LDA predicts that rhombohedral InP [R-3m, rhombohedral] has a volume of the conventional unit cell (hexagonal axes, Z = 6) of 296.6 Å³.